Calculated properties

Task: estimate the r²SCAN result for MgTi$_2$Ir$_2$CuAl$_2$ in P$\bar{4}$m2.
Answer: elastic constant (C11) 311 GPa, elastic constant (C12) 67.8 GPa, elastic constant (C13) 150 GPa, elastic constant (C33) 220 GPa, elastic constant (C44) 115 GPa and elastic constant (C66) 34.1 GPa

Q: What does r2SCAN+U give for MnAu$_2$F$_8$ in P2$_1$/c?
A: The elastic constant (C46) is 0.1 GPa.

Q: What does r²SCAN give for Ta$_2$Ni$_3$Pt$_2$ in C2/m?
A: The elastic constant (C46) is 7.4 GPa.

Q: What does r²SCAN give for Hf$_3$NiPd$_3$As$_4$ in Pm?
A: The elastic constant (C46) is -3.8 GPa.

Q: What does r²SCAN give for CaLaSi$_4$ in I$\bar{4}$m2?
A: The elastic constant (C11) is 117 GPa, the elastic constant (C12) is 38.9 GPa, the elastic constant (C13) is 43.1 GPa, the elastic constant (C33) is 196 GPa, the elastic constant (C44) is 49.8 GPa and the elastic constant (C66) is 37.5 GPa.

Task: estimate the r²SCAN result for SrCaPd$_4$Sn$_2$ in P$\bar{6}$m2.
Answer: elastic constant (C11) 144 GPa, elastic constant (C12) 64.8 GPa, elastic constant (C13) 21.6 GPa, elastic constant (C33) 45.9 GPa and elastic constant (C44) 22.2 GPa

Q: What does r2SCAN+U and HSE06 give for LiYMo$_3$O$_8$ in P3m1?
A: The elastic constant (C11) is 195 GPa, the elastic constant (C12) is 101 GPa, the elastic constant (C13) is 109 GPa, the elastic constant (C33) is 181 GPa, the elastic constant (C44) is 57.3 GPa and the elastic constant (C14) is -6.0 GPa.

Task: estimate the r²SCAN result for antiperovskite Lu$_3$InN in Pm$\bar{3}$m.
Answer: elastic constant (C11) 213 GPa, elastic constant (C12) 48.9 GPa and elastic constant (C44) 77.9 GPa

Q: What does r²SCAN give for AcSb$_5$O$_{12}$ in R$\bar{3}$m?
A: The elastic constant (C11) is 226 GPa, the elastic constant (C12) is 63.3 GPa, the elastic constant (C13) is 41.0 GPa, the elastic constant (C33) is 118 GPa, the elastic constant (C44) is 46.0 GPa and the elastic constant (C14) is 5.8 GPa.

Q: What does r²SCAN give for FeTi6N4 in Cmcm?
A: The elastic constant (C44) is 143 GPa, the elastic constant (C55) is 161 GPa and the elastic constant (C66) is 167 GPa.

Q: What does r²SCAN give for Pd13S2 in P-1?
A: The elastic constant (C45) is -5.7 GPa, the elastic constant (C46) is 0.8 GPa and the elastic constant (C56) is -1.3 GPa.

Q: What does r2SCAN+rVV10 give for Sr$_2$InGeSe$_5$ in Cmc2$_1$?
A: The elastic constant (C44) is 20.3 GPa, the elastic constant (C55) is 31.8 GPa and the elastic constant (C66) is 29.1 GPa.

Q: What does r2SCAN+rVV10 give for In$_3$AsTeSe$_2$ in Cm?
A: The elastic constant (C11) is 67.1 GPa, the elastic constant (C12) is 13.5 GPa, the elastic constant (C13) is 18.9 GPa, the elastic constant (C22) is 69.3 GPa, the elastic constant (C23) is 19.3 GPa and the elastic constant (C33) is 48.6 GPa.

Task: estimate the r²SCAN result for Tm5Re2O12 in C2/m.
Answer: elastic constant (C46) 12.9 GPa

Task: estimate the r²SCAN result for Y$_2$Zr$_3$Ni$_2$ in C2/m.
Answer: elastic constant (C11) 113 GPa, elastic constant (C12) 55.6 GPa, elastic constant (C13) 61.6 GPa, elastic constant (C22) 128 GPa, elastic constant (C23) 59.2 GPa and elastic constant (C33) 111 GPa

Task: estimate the r²SCAN result for Y$_3$RhSi$_3$ in C2/m.
Answer: elastic constant (C44) 82.9 GPa, elastic constant (C55) 58.7 GPa, elastic constant (C66) 80.1 GPa, elastic constant (C15) -6.0 GPa, elastic constant (C25) 0.4 GPa and elastic constant (C35) 0.0 GPa